DFT results

triclinic Zr5Ge3B (P-1, #2) was studied in r²SCAN, where its net magnetic moment μ equals 0.00 μB/atom.
Within HSE06, rhombohedral HfSnO3 (R-3, #148) is found to have a calculated electronic band gap of 3.59 eV.